First-principles data

With DFT (r2SCAN), we obtain for Nb3In on AlGaSb2(110) an interfacial energy of 0.58 J m-2.
With r2SCAN shifted to the HSE06 gap, we obtain for NaCe2N3 [Immm] a calculated absorption edge offset above E_g of 0.32 eV, a lowest photon energy with direct absorption coefficient α_dir ≥ 10 μm⁻¹ of 2.75 eV, an α_direct at λ = 589 nm of 0.00 per μm and a photovoltaic efficiency limit of a 0.5 μm film from direct optical transitions of 10.4 %.